BaGdAuSe3 (barium gadolinium gold selenide) in Cmcm by r2SCAN+rVV10 and PBEsol -> wavenumber of the most intense infrared band 117 cm^-1, integrated molar absorption coefficient of the strongest IR band 371 km/mol, sum of IR intensities 1188 km/mol, frequency of the highest polar LO mode 186 cm^-1